First-principles data

Sr2Ag3In (Cm)
functional: r2SCAN meta-GGA
min. Ag–1NN distance: 2.828 Å
maximum distance from Ag to its first-shell neighbors: 3.612 Å

LiNbO3-type LiOsO3 (R3c)
functional: HSE06 hybrid DFT
calculated smallest direct band-gap energy Eg,dir: 2.00 eV

orthorhombic Ag5Ga4 (Immm, No. 71)
functional: r2SCAN meta-GGA
volume-specific absorption cross-section σ_abs/V of a small sphere in H₂O (400–700 nm): 9.7 μm²/μm³
volume-specific absorption cross-section σ_abs/V of a small sphere in H₂O (700–1350 nm): 1.8 μm²/μm³

Li2TlAsBr6 (R-3)
functional: r²SCAN+rVV10
mh* (ab plane): 0.65 m_e
c-axis hole mass mh,c: 0.47 m_e